Simulation summary

monoclinic Ba₂SiSe₄ (P2₁/m) / r2SCAN+rVV10 / conventional cell volume (14 atoms) 419.7 Å³
orthorhombic Rh₅Sn₃ (Cmmm) / PBEsol / conventional cell volume 251.9 Å³ / number of formula units Z 2 / volume per atom 15.74 Å³
Ge23N32Te (R-3m) / r2SCANh / conventional cell volume (hexagonal axes, 168 atoms) 1682 Å³
hexagonal SrPdTl (P6̄2m) / HSE06 / conventional cell volume (Z = 3) 232.3 Å³
cubic TaFe₂ (Fd3̄m) / r2SCAN / conventional cell volume (24 atoms) 322.1 Å³
HfSnO4 (P21212) / r2SCAN / conventional cell volume (Z = 2) 144.6 Å³
orthorhombic Pd₆SiP (Amm2) / r2SCAN / conventional cell volume (Z = 2) 230.9 Å³ / volume per atom 14.43 Å³
AgNi2CoF8 (Cmmm) / r2SCAN+U / conventional cell volume (Z = 2) 289.9 Å³